1. LuAg2 (I4/mmm, no. 139): HSE06 volume of the unit cell (Z = 2) 124.0 Å³, volume per atom 20.67 Å³
2. In2PSb (P3m1): PBEsol unit cell volume 119.3 Å³, number of formula units Z 1, volume per atom 29.83 Å³